Calculated properties

1. Cs2U3O14Te2 [P-1, No. 2]: hybrid DFT (HSE06) calculated direct gap E_g^dir 4.04 eV, calculated band gap with SOC 3.57 eV, calculated SOC-corrected minimum direct gap 3.69 eV
2. Ga6Fe6La [Immm, No. 71]: DFT (r2SCAN) spontaneous magnetization 0.84 T, spin polarization P at the Fermi energy 4 %
3. PdNb2 [Fmmm, No. 69]: DFT (r2SCAN) C44 64.7 GPa, C55 89.7 GPa, C66 95.8 GPa
4. PbCsO6I [P312, No. 149]: DFT (r2SCAN) cell parameter a 5.477 angstrom, c lattice constant 6.730 angstrom, density ρ 5.348 g/cm^3, average nearest-neighbor distance ⟨d_NN⟩ 2.062 angstrom, shortest Cs–neighbor distance in the first coordination shell 3.078 angstrom, longest center-to-vertex distance in the Cs coordination polyhedron 3.078 angstrom